First-principles data

anhydrite-type NaClO4 by HSE => magnetic moment 0.00 μ_B/atom